Calculated properties

La4Pd12Sn (space group Im-3m) was studied in r2SCAN meta-GGA, where its nearest neighbours (Pd–Sn) equals 2.65 Å, its nearest neighbours (Pd–Pd) equals 2.76 Å and its nearest neighbours (La–Pd) equals 3.08 Å. Pt2Ga2Bi (space group I4/mmm) was studied in r2SCAN meta-GGA, where its formation energy equals -0.5 eV/atom.